CdBaGe (P6_3/mmc, No. 194); r2SCAN; conventional cell volume 183.5 Å³; number of formula units Z 2; volume per atom 30.59 Å³
PaGaI6 (C2/m, No. 12); r²SCAN+rVV10; conventional cell volume (Z = 2) 684.5 Å³